crystal & space group & theory & result \\
\hline
Ag$_4$SCl$_2$ & Fd-3m & r2SCAN+rVV10 & cell volume V (56 atoms) 1295 Å³ \\
Mo$_4$GeSn$_3$ & P-43m & GGA-PBEsol & cell volume V 218.6 Å³; number of formula units Z 1 \\
CaCu$_3$Ni$_2$W$_2$O$_{12}$ & Pn-3 & r²SCAN & cell volume V (40 atoms) 411.6 Å³ \\
ZnZrH$_6$ & R-3m & GGA-PBEsol & cell volume V (hexagonal axes) 160.0 Å³; number of formula units Z 3 \\
HfSe$_2$ & I-42d & GGA-PBEsol & cell volume V (12 atoms) 368.8 Å³ \\
Cu$_3$In$_2$AlO$_6$ & C2/m & GGA-PBE & cell volume V 311.5 Å³; number of formula units Z 2 \\
Ta2WNbP4 & P-6m2 & SevenNet-l3i5 (machine-learned potential) & cell volume V (8 atoms) 125.2 Å³ \\
CaFe$_2$Ni$_3$ & P6/mmm & r²SCAN & cell volume V (6 atoms) 85.02 Å³ \\
MgMn$_2$S$_4$ & I4$_1$/amd & r²SCAN & cell volume V 548.5 Å³; number of formula units Z 4 \\
HfFe2 & Fd-3m & GGA-PBEsol & cell volume V (24 atoms) 324.7 Å³; volume per atom 13.53 Å³ \\
cubic ZnSe & - & PET-MAD-S 1.6 (machine-learned potential) & cell volume V (8 atoms) 181.8 Å³ \\
CaScIn$_6$ & P4/mmm & N12 & cell volume V 187.4 Å³; number of formula units Z 1 \\
LaScAlGaO$_6$ & R3 & r²SCAN & cell volume V (hexagonal axes) 325.6 Å³; number of atoms in the cell 30 \\
ScInAlGaN4 & P2/m & GGA-PBEsol & cell volume V 83.12 Å³; number of formula units Z 1; volume per atom 10.39 Å³ \\
Gd$_3$PdAl$_5$ & P-62m & GGA-PBE & cell volume V 191.0 Å³; number of atoms in the cell 9 \\
SrBr2 & Pnma & r2SCAN+rVV10 & cell volume V 409.0 Å³; number of atoms in the cell 12 \\